First-principles data

[HSE06 hybrid DFT] LaScTcO6 (C2): theoretical min. direct gap = 1.67 eV